formula, space group, method, result
CdS3TeZn3, P3m1, Stillinger-Weber (force field), volume of the unit cell 186.3 Å³; number of atoms in the cell 8
blue bronze K3Mo10O30, -, DFT (PBEsol), volume of the unit cell (86 atoms) 1226 Å³; volume per atom 14.25 Å³
Ta3Mo3N4 (tantalum molybdenum nitride), P4mm, SevenNet-l3i5 (machine-learned potential), volume of the unit cell 118.1 Å³; number of atoms in the cell 10
Cu7InAl6O14, R-3, DFT (r2SCAN), volume of the unit cell (hexagonal axes) 874.4 Å³; number of formula units Z 3
TiS2 (titanium disulfide), P-3m1, DFT (PBE), volume of the unit cell 66.57 Å³; number of atoms in the cell 3
CaH2O4Sn, P2_1/c, DFT (PBE), volume of the unit cell (Z = 2) 170.1 Å³
YRe3B4 (yttrium rhenium boride), P6_3/m, DFT (PBE), volume of the unit cell 181.3 Å³; number of formula units Z 2
Rb3Fe4Cl12 (rubidium iron chloride), R-3, r²SCAN+U+rVV10, volume of the unit cell (hexagonal axes) 1422 Å³; number of atoms in the cell 57; volume per atom 24.95 Å³
SSe2TeZn4, R3m, DFT (PBEsol), "volume of the unit cell (hexagonal axes, 24 atoms) 549.0 Å³"
MoNi4As2 (molybdenum nickel arsenide), P4_2/mnm, DFT (r2SCAN), volume of the unit cell 174.3 Å³; number of atoms in the cell 14
SmMgCuAs2, P3m1, DFT (r2SCAN), volume of the unit cell (5 atoms) 105.8 Å³
AsDyTe, Pnma, r²SCAN+rVV10, volume of the unit cell (12 atoms) 298.0 Å³; volume per atom 24.83 Å³
intermetallic Sr3Ga3Al, Imm2, r²SCAN+rVV10, volume of the unit cell (14 atoms) 404.7 Å³
rock salt indium nitride, -, DFT (PBEsol), volume of the unit cell (Z = 4) 100.0 Å³; volume per atom 12.50 Å³
Ti2V2Mn2FeCo, P4mm, SevenNet-0 (machine-learned potential), volume of the unit cell (Z = 1) 99.12 Å³
Ca2VO3 (calcium vanadium oxide), C2/m, r²SCAN+U, volume of the unit cell 295.2 Å³; number of formula units Z 4
GeN2OSi, Cc, DFT (PBE), volume of the unit cell (Z = 4) 265.6 Å³
C5H3At2N, Fmm2, r²SCAN+D3(BJ), volume of the unit cell (Z = 4) 736.3 Å³
Y3ZrO (yttrium zirconium oxide), Pm-3m, DFT (r2SCAN), volume of the unit cell (Z = 1) 116.6 Å³
Dy4UC4 (dysprosium uranium carbide), C2/m, DFT (r2SCAN), volume of the unit cell (18 atoms) 324.0 Å³; volume per atom 18.00 Å³
Zn2CdHgSe4 (zinc cadmium mercury selenide), P-42m, PET-OMat-S (machine-learned potential), volume of the unit cell (8 atoms) 214.6 Å³; volume per atom 26.82 Å³
HoAu4, I4/m, DFT (r2SCAN), volume of the unit cell 189.2 Å³; number of atoms in the cell 10
Y(NH2)3 (yttrium amide), R-3, r²SCAN+D3, volume of the unit cell (hexagonal axes) 622.8 Å³; number of formula units Z 6; volume per atom 10.38 Å³
KInSe (potassium indium selenide), P6_3mc, r²SCAN+rVV10, volume of the unit cell (Z = 2) 195.4 Å³
intermetallic Sc2AgSn, F-43m, MACE-MPA-0 (machine-learned potential), volume of the unit cell 352.2 Å³; number of atoms in the cell 16
intermetallic Zr4TiIn3, I4/mmm, PET-OMAD-S (machine-learned potential), volume of the unit cell (16 atoms) 332.0 Å³
intermetallic WRu2Ir, Pmm2, DFT (r2SCAN), volume of the unit cell 56.80 Å³; number of atoms in the cell 4; volume per atom 14.20 Å³
rock-salt LiBr, Fm-3m, DFT (r2SCAN), volume of the unit cell 162.5 Å³; number of formula units Z 4
Sc6BSnSi, P-6, DFT (PBEsol), volume of the unit cell 174.9 Å³; number of formula units Z 1
InAl2As3 (indium aluminum arsenide), Cc, r²SCANh, volume of the unit cell (24 atoms) 585.1 Å³; volume per atom 24.38 Å³
BeAu2Br4 (beryllium gold bromide), I-42m, DFT (r2SCAN), volume of the unit cell 399.0 Å³; number of atoms in the cell 14
La4Ru4AlGa, C2, hybrid DFT (HSE06), volume of the unit cell 439.7 Å³; number of atoms in the cell 20